First-principles data

## scheelite-type BaMoO4 [I41/a, #88]
PBE results
unit cell volume: 414.2 Å³
number of formula units Z: 4
volume per atom: 17.26 Å³